At the r2SCAN meta-GGA level, SrAuIn3 [I4mm] shows a temperature coefficient of resistivity at 300 K of 0.34 % per K, a volume resistivity at 77 K of 3.3 μΩ·cm, a 8 nm wire resistivity at 300 K along the best of three axes of 30 μΩ·cm, an electronic mean free path λ at T = 300 K weighted by contribution to the current of 9.9 nm, a Drude relaxation time at 300 K of 9.8 fs and an electronic thermal conductivity LσT at 300 K (Wiedemann–Franz) of 48 W/mK.